DFT results

With r2SCAN+rVV10, we obtain for V4CrMn (space group P4/mmm) a volume of the conventional unit cell of 73.38 Å³, a number of formula units Z of 1 and a volume per atom of 12.23 Å³.

With r2SCAN+rVV10, we obtain for Y5ScN6 (space group C2/m) a volume of the conventional unit cell of 337.0 Å³ and a number of atoms in the cell of 24.

Calculations on Fe4PtAl5 (space group P4/mmm) with r2SCAN yield a volume of the conventional unit cell (Z = 1) of 126.9 Å³.

With vdW-DF2, we obtain for Tl4Ta2S11 (space group P-1) a volume of the conventional unit cell of 1002 Å³, a number of formula units Z of 2 and a volume per atom of 29.47 Å³.

With PBE, we obtain for Pb4Te3S (space group Cmmm) a volume of the conventional unit cell of 1001 Å³, a number of atoms in the cell of 32 and a volume per atom of 31.28 Å³.

With r2SCAN, we obtain for WMo3Re4 (space group Pm) a volume of the conventional unit cell of 869.1 Å³ and a number of formula units Z of 7.

Calculations on ZrTiSi2 (space group Pmn21) with MACE-MPA-0 (machine-learned potential) yield a volume of the conventional unit cell of 129.6 Å³ and a number of atoms in the cell of 8.

Calculations on LaYGa2O6 (space group P4/mmm) with PBEsol yield a volume of the conventional unit cell of 112.2 Å³ and a number of formula units Z of 1.

With HSE06, we obtain for SrLaCo (space group Cmcm) a volume of the conventional unit cell (12 atoms) of 398.3 Å³.

With rev-vdW-DF2, we obtain for PtS2 (space group P2_1/c) a volume of the conventional unit cell (Z = 2) of 116.7 Å³.

Calculations on Tb2Fe2Cd (space group P4/mbm) with PBE yield a volume of the conventional unit cell (10 atoms) of 209.1 Å³.

Calculations on Al3Y3AgCuCd (space group P-6) with PBEsol yield a volume of the conventional unit cell of 183.1 Å³ and a number of atoms in the cell of 9.

Calculations on Bi2HgTe3 (space group R-3m) with r2SCAN+rVV10 yield a volume of the conventional unit cell (hexagonal axes) of 629.8 Å³ and a number of formula units Z of 3.

With r2SCAN, we obtain for Ag2HfP2 (space group P-3m1) a volume of the conventional unit cell of 91.77 Å³ and a number of formula units Z of 1.

With r2SCAN+rVV10, we obtain for Sn2SeS3 (space group Pmn2_1) a volume of the conventional unit cell (12 atoms) of 288.1 Å³.

With PBE, we obtain for KSbO3 (space group R-3) a volume of the conventional unit cell (hexagonal axes, Z = 6) of 483.5 Å³.

Calculations on Cd4Zn4S3Te5 (space group P3m1) with Stillinger-Weber (force field) yield a volume of the conventional unit cell of 436.2 Å³ and a number of atoms in the cell of 16.

Calculations on RbKCdO2 (space group I4mm) with PBEsol yield a volume of the conventional unit cell (Z = 2) of 226.4 Å³.

With r2SCAN, we obtain for Ca2CdSeO6 (space group Fm-3m) a volume of the conventional unit cell (40 atoms) of 491.9 Å³.

With r2SCAN+rVV10, we obtain for HgIrTe2Cl (space group Pc) a volume of the conventional unit cell of 479.6 Å³, a number of atoms in the cell of 20 and a volume per atom of 23.98 Å³.

Calculations on NaTa2N3 (space group R3m) with r2SCAN yield a volume of the conventional unit cell (hexagonal axes, Z = 3) of 207.4 Å³.

Calculations on FeCo4Pt (space group P6/mmm) with EAM (force field) yield a volume of the conventional unit cell of 69.30 Å³ and a number of atoms in the cell of 6.

With HSE06, we obtain for CaAg2S2 (space group P-3m1) a volume of the conventional unit cell of 104.5 Å³ and a number of atoms in the cell of 5.

Calculations on Co4SiGe3 (space group R3) with PET-OMat-S (machine-learned potential) yield a volume of the conventional unit cell (hexagonal axes) of 289.7 Å³ and a number of formula units Z of 3.

Calculations on Cs9Mn2O2F9 (space group I4/mmm) with r2SCAN+U yield a volume of the conventional unit cell (44 atoms) of 1051 Å³.

Calculations on MgWO4 (space group C2/m) with r2SCAN yield a volume of the conventional unit cell (Z = 4) of 304.3 Å³ and a volume per atom of 12.68 Å³.

Calculations on Pd8In2Al (space group Immm) with r2SCAN yield a volume of the conventional unit cell (22 atoms) of 354.4 Å³.

With HSE06, we obtain for CsKPb2O3 (space group C2) a volume of the conventional unit cell (28 atoms) of 707.6 Å³.

With HSE06, we obtain for PtRuNiSi3 (space group Pm) a volume of the conventional unit cell of 154.2 Å³, a number of atoms in the cell of 12 and a volume per atom of 12.85 Å³.

Calculations on MgCu2O3 (space group P4mm) with rev-vdW-DF2 yield a volume of the conventional unit cell (Z = 2) of 149.3 Å³ and a volume per atom of 12.44 Å³.

Calculations on Rb2TiTeSeS (space group C2/m) with r2SCAN+rVV10 yield a volume of the conventional unit cell (Z = 4) of 843.8 Å³.

With r2SCAN, we obtain for Sc3MnC4 (space group Immm) a volume of the conventional unit cell of 182.6 Å³ and a number of atoms in the cell of 16.